Computed values

HSE06 predicts that ZrCoGa5 in P4/mmm has a computed band gap of 0.00 eV.

HSE06 gives K3CeNb2O8 in P-3m1 a computed band gap of 3.32 eV.

HSE06 gives KNaNbOF5 in Pna21 a computed band gap of 6.53 eV.

HSE06 predicts that Rh3SnH in Pm-3m has a computed band gap of 0.00 eV.

HSE06 predicts that Au4Ti3O8 in R-3m has a computed band gap of 1.17 eV.

evGW0@r2SCAN predicts that InSc2Al4N7 in R3m (biaxially strained by -2% in the (0001) plane) has a computed band gap of 2.70 eV.

HSE06 gives HgAsP in P4322 a computed band gap of 0.00 eV.

r2SCAN gives Li2Ti2VN5 in C2 a computed band gap of 0.80 eV.

r2SCAN+SOC gives Ti4Nb5 in P-3m1 a computed band gap of 0.00 eV.

HSE06 predicts that MgCN2 in R-3m has a computed band gap of 5.05 eV.

HSE06 gives NiCu2Sn4 in C2/m (+2% uniaxial strain along [001], other dimensions held) a computed band gap of 0.00 eV.

PBEsol+D3(BJ) predicts that C14H8N2 in P21 (3 GPa) (remark: doubtful: this method may have relaxed the cell to another structure than the given one) has a computed band gap of 2.21 eV.

r2SCAN+D3(BJ) predicts that AuSF in C2/m has a computed band gap of 0.00 eV.

r2SCAN+rVV10 predicts that Zn2SiO5 in Imm2 has a computed band gap of 2.93 eV.

HSE06 gives Ra2AtBrF2 in P4mm a computed band gap of 4.78 eV.

HSE06 gives In5Ga7 in P1 a computed band gap of 0.00 eV.